Simulation summary

At the PBEsol+DMFT level, NiAl2B2 (P4/mbm, no. 127) shows a Sommerfeld coefficient of 3.765 mJ/(mol K²). At the PBEsol+DMFT level, YFe2Si2 (I4/mmm) shows a Sommerfeld coefficient of 14.480 mJ/(mol K²). According to PBEsol+DMFT, YLaRu2Sn2 (P4mm, no. 99) has a Sommerfeld coefficient of 11.172 mJ/(mol K²). At the PBEsol+DMFT level, YCo2Ag (P4/mmm, no. 123) shows a Sommerfeld coefficient of 55.56 mJ/(mol K²). At the PBEsol+DMFT level, Ni4CuAu (P-3m1, no. 164) (2/2 SL) shows a Sommerfeld coefficient of 99.60 mJ/(mol K²). At the PBEsol+DMFT level, Zr2CrZn3 (R-3m, no. 166) shows a Sommerfeld coefficient of 25.068 mJ/(mol K²). According to PBEsol+DMFT, V2AlC MAX phase (P6_3/mmc, no. 194) (uniaxial [1-100] strain of +1.5%) has a Sommerfeld coefficient of 6.832 mJ/(mol K²). When unstrained V2AlC (MAX phase, P63/mmc) is measured, the Sommerfeld coefficient is 9.08 mJ/(mol K²) (low-temperature heat capacity). At the PBEsol+DMFT level, WRuCoNi (Pmmm, no. 47) (+3% (001) biaxial strain) shows a Sommerfeld coefficient of 17.212 mJ/(mol K²).